DFT results

Formula & Symmetry & Case & Theory & Result \\
\hline
Sr$_2$ZnCdO$_2$Se$_2$ & Cm & - & DFT-LDA & computed direct band gap 1.479 eV \\
Cs$_2$ZnOF$_2$ & Cmcm & - & G0W0 from HSE06 & lowest direct HSE06+G0W0 bandgap 5.29 eV; minimum direct gap minus fundamental gap (G0W0 on HSE06) 0.00 eV \\
ZnPtIrO$_6$ & P$\bar{3}$1c & at T = 600 K & r2SCAN meta-GGA & cutoff frequency for 50% of the phonon heat transport 68 cm⁻¹; cutoff frequency for 90% of the phonon heat transport 208 cm⁻¹ \\
Zn3WN4 & Pmn21 & Ge on N's site & r2SCAN, against HSE06's band edges & donor level below the CBM 2.34 eV; defect acceptor level above the valence band edge 2.15 eV; ionisation energy of the defect's deepest level with respect to the closer band edge 1.70 eV \\